At the r2SCAN+rVV10 level, monoclinic ordered Sr0.5Ca0.5YSe2 (P2/m) shows a bare Drude plasma energy of 4.32 eV, a smallest principal value of unscreened ħω_p of 3.58 eV, a lowest plasmon frequency of 1.98 eV, an extent of the optically clear region above the plasmon energy of 1.54 eV, a negative of the ratio of the real to the imaginary part of the permittivity at 633 nm of 0.06 and a solar absorptance α_s (opaque) of 54 %.
At the r²SCAN level, rhombohedral Ca2Pd5Au12 (R-3m) shows a bare Drude plasma energy of 4.52 eV, a smallest principal value of unscreened ħω_p of 4.06 eV, a negative of the ratio of the real to the imaginary part of the permittivity at 633 nm of 0.29, a solar absorptance α_s (opaque) of 39 %, a visible light transmittance of a 10 nm film of 29 % and a width of the photon-energy range with hyperbolic dispersion of 0.00 eV.
According to r²SCAN, tetragonal AuGaAl (P4_2/mmc) has a bare Drude plasma energy of 7.84 eV, a smallest principal value of unscreened ħω_p of 7.68 eV, a lowest plasmon frequency of 15.15 eV, a negative of the ratio of the real to the imaginary part of the permittivity at 633 nm of 0.31, a solar absorptance α_s (opaque) of 29 % and a visible light transmittance of a 10 nm film of 33 %.
According to r²SCAN, rhombohedral Sc2PTe (R3m) has a bare Drude plasma energy of 2.99 eV, a smallest principal value of unscreened ħω_p of 1.40 eV, a lowest plasmon frequency of 0.87 eV, an interband transition threshold of 0.94 eV, an extent of the optically clear region above the plasmon energy of 0.06 eV and a solar absorptance α_s (opaque) of 60 %.
According to r²SCAN, tetragonal HfSb2 (P4/nmm) has a bare Drude plasma energy of 4.33 eV, a smallest principal value of unscreened ħω_p of 2.22 eV, a lowest plasmon frequency of 16.82 eV, a solar absorptance α_s (opaque) of 46 %, a visible light transmittance of a 10 nm film of 17 % and a width of the photon-energy range with hyperbolic dispersion of 0.07 eV.
According to r²SCAN, tetragonal Y3Ru2Tl (P4/mmm) has a bare Drude plasma energy of 5.29 eV, a lowest plasmon frequency of 11.31 eV, a negative of the ratio of the real to the imaginary part of the permittivity at 633 nm of 0.11, a solar absorptance α_s (opaque) of 42 %, a visible light transmittance of a 10 nm film of 32 % and a width of the photon-energy range with hyperbolic dispersion of 0.00 eV.
At the r2SCAN+rVV10 level, monoclinic SnSbTe3 (P2_1/m) shows a bare Drude plasma energy of 2.99 eV, a smallest principal value of unscreened ħω_p of 2.87 eV, a lowest plasmon frequency of 15.63 eV, a solar absorptance α_s (opaque) of 46 %, a visible light transmittance of a 10 nm film of 13 % and a width of the photon-energy range with hyperbolic dispersion of 0.00 eV.
According to r²SCAN, SrMo6S8 (R-3) has a bare Drude plasma energy of 0.97 eV, a smallest principal value of unscreened ħω_p of 0.88 eV, a lowest plasmon frequency of 20.11 eV, a solar absorptance α_s (opaque) of 64 %, a visible light transmittance of a 10 nm film of 30 % and a width of the photon-energy range with hyperbolic dispersion of 0.00 eV.
At the r²SCAN level, Hf2GaSi (P21/m) shows a bare Drude plasma energy of 3.97 eV, a smallest principal value of unscreened ħω_p of 2.98 eV, a lowest plasmon frequency of 17.74 eV, a solar absorptance α_s (opaque) of 49 %, a visible light transmittance of a 10 nm film of 24 % and a width of the photon-energy range with hyperbolic dispersion of 0.00 eV.
According to r²SCAN, monoclinic Ca2Mg3In2 (C2/m) has a bare Drude plasma energy of 4.23 eV, a smallest principal value of unscreened ħω_p of 2.64 eV, a lowest plasmon frequency of 10.72 eV, a negative of the ratio of the real to the imaginary part of the permittivity at 633 nm of 0.63, a solar absorptance α_s (opaque) of 33 % and a visible light transmittance of a 10 nm film of 28 %.
At the r²SCAN level, tetragonal ordered LaAu2Ga1.5Al0.5 (P-4m2) shows a bare Drude plasma energy of 4.94 eV, a smallest principal value of unscreened ħω_p of 4.16 eV, a lowest plasmon frequency of 11.59 eV, a negative of the ratio of the real to the imaginary part of the permittivity at 633 nm of 0.15, a solar absorptance α_s (opaque) of 39 % and a visible light transmittance of a 10 nm film of 27 %.
According to r²SCAN, tetragonal LaPd2SnSb (P4/nmm) has a bare Drude plasma energy of 4.20 eV, a smallest principal value of unscreened ħω_p of 2.47 eV, a lowest plasmon frequency of 12.38 eV, a negative of the ratio of the real to the imaginary part of the permittivity at 633 nm of 0.11, a solar absorptance α_s (opaque) of 43 % and a visible light transmittance of a 10 nm film of 33 %.
According to r²SCAN, orthorhombic Ni3PtGa2 (Cmmm) has a bare Drude plasma energy of 4.08 eV, a smallest principal value of unscreened ħω_p of 3.37 eV, a lowest plasmon frequency of 17.05 eV, a negative of the ratio of the real to the imaginary part of the permittivity at 633 nm of 0.34, a solar absorptance α_s (opaque) of 39 % and a visible light transmittance of a 10 nm film of 25 %.
At the r²SCAN level, tetragonal Y2NiGa7 (P4mm) shows a bare Drude plasma energy of 3.50 eV, a smallest principal value of unscreened ħω_p of 2.48 eV, a lowest plasmon frequency of 14.25 eV, a negative of the ratio of the real to the imaginary part of the permittivity at 633 nm of 0.11, a solar absorptance α_s (opaque) of 36 % and a visible light transmittance of a 10 nm film of 15 %.
According to r²SCAN, CaYSi4 (I-4m2) has a bare Drude plasma energy of 4.66 eV, a smallest principal value of unscreened ħω_p of 3.05 eV, a lowest plasmon frequency of 15.49 eV, a negative of the ratio of the real to the imaginary part of the permittivity at 633 nm of 0.15, a solar absorptance α_s (opaque) of 41 % and a visible light transmittance of a 10 nm film of 26 %.
At the r²SCAN level, orthorhombic La2Ni2Ga (Immm) shows a bare Drude plasma energy of 3.47 eV, a smallest principal value of unscreened ħω_p of 3.37 eV, a lowest plasmon frequency of 12.34 eV, a negative of the ratio of the real to the imaginary part of the permittivity at 633 nm of 0.01, a solar absorptance α_s (opaque) of 41 % and a visible light transmittance of a 10 nm film of 20 %.
According to r²SCAN, rhombohedral SrAu2Ga (R-3m) has a bare Drude plasma energy of 6.44 eV, a smallest principal value of unscreened ħω_p of 2.79 eV, a lowest plasmon frequency of 8.42 eV, a negative of the ratio of the real to the imaginary part of the permittivity at 633 nm of 1.0 and a solar absorptance α_s (opaque) of 33 %.
According to r²SCAN, cubic Li2PtSb (F-43m) has a bare Drude plasma energy of 6.18 eV, a lowest plasmon frequency of 2.10 eV, an extent of the optically clear region above the plasmon energy of 0.00 eV, a negative of the ratio of the real to the imaginary part of the permittivity at 633 nm of 1.3, a solar absorptance α_s (opaque) of 38 % and a visible light transmittance of a 10 nm film of 79 %.
According to r²SCAN, tetragonal ordered NbW0.25Mo0.75 (P4/mmm) has a bare Drude plasma energy of 7.98 eV, a smallest principal value of unscreened ħω_p of 7.62 eV, a lowest plasmon frequency of 11.59 eV, a negative of the ratio of the real to the imaginary part of the permittivity at 633 nm of 0.19, a solar absorptance α_s (opaque) of 32 % and a visible light transmittance of a 10 nm film of 21 %.
At the r2SCAN+rVV10 level, monoclinic Pt3IrTe8 (C2/m) shows a bare Drude plasma energy of 3.60 eV, a smallest principal value of unscreened ħω_p of 2.90 eV, a lowest plasmon frequency of 19.24 eV, a solar absorptance α_s (opaque) of 43 %, a visible light transmittance of a 10 nm film of 18 % and a width of the photon-energy range with hyperbolic dispersion of 0.00 eV.
According to r²SCAN, monoclinic Ca5Au2 (C2/c) has a bare Drude plasma energy of 2.96 eV, a smallest principal value of unscreened ħω_p of 2.84 eV, a lowest plasmon frequency of 3.92 eV, an extent of the optically clear region above the plasmon energy of 0.00 eV, a negative of the ratio of the real to the imaginary part of the permittivity at 633 nm of 0.89 and a solar absorptance α_s (opaque) of 31 %.
At the r²SCAN level, orthorhombic YMgB (Cmcm) shows a bare Drude plasma energy of 4.62 eV, a smallest principal value of unscreened ħω_p of 3.69 eV, a lowest plasmon frequency of 14.18 eV, a negative of the ratio of the real to the imaginary part of the permittivity at 633 nm of 0.52, a solar absorptance α_s (opaque) of 37 % and a visible light transmittance of a 10 nm film of 29 %.
According to r²SCAN, perovskite LiNiH3 has a bare Drude plasma energy of 6.27 eV, a lowest plasmon frequency of 4.05 eV, an extent of the optically clear region above the plasmon energy of 0.88 eV, a negative of the ratio of the real to the imaginary part of the permittivity at 633 nm of 0.87, a solar absorptance α_s (opaque) of 27 % and a visible light transmittance of a 10 nm film of 40 %.
According to r²SCAN, Zn2Ga5Al2 (P-1) has a bare Drude plasma energy of 8.19 eV, a smallest principal value of unscreened ħω_p of 7.64 eV, a lowest plasmon frequency of 13.94 eV, a negative of the ratio of the real to the imaginary part of the permittivity at 633 nm of 1.2, a solar absorptance α_s (opaque) of 15 % and a visible light transmittance of a 10 nm film of 8 %.